First-principles data

With r2SCAN, we obtain for rhombohedral Zn4Se3S (R3m) a magnetization M of 0.0 Bohr magnetons per atom.